DFT results

At the r2SCAN meta-GGA level, Na3Li4SrAg2Mg2Te8 (Pm) shows a magnetic moment per formula unit of 0.00 μB.
According to r2SCAN meta-GGA, BaCaCoN2 (C2/m) (remark: other calculations of this phase find no net moment) has a magnetic moment per formula unit of 2.00 μB.
At the r2SCAN+rVV10 level, trigonal Cs₃Sb₂I₆Cl₃ (P3m1) shows a magnetic moment per formula unit of 0.00 μB.
At the r2SCAN meta-GGA level, trigonal LaAlSi₂ (P3̄m1) shows a magnetic moment per formula unit of 0.00 μB.